We ran HSE12s on rhombohedral BaCu₂Al [#166] and found that its cell volume (hexagonal axes, Z = 3) is 285.5 Å³.